formula, symmetry, functional, remark, result
Y5Ga2Te, I4/mcm, r2SCAN, -, unit cell volume (32 atoms) 850.9 Å³; volume per atom 26.59 Å³
Sb4TeSe5, Cm, HSE06+D3(BJ), -, unit cell volume 526.3 Å³; number of formula units Z 2
mercuric phosphide, Pn-3m, r2SCAN, -, unit cell volume 251.8 Å³; number of formula units Z 2
La2CrMoO8, C2, r2SCAN, doubtful, unit cell volume 328.8 Å³; number of formula units Z 2; volume per atom 13.70 Å³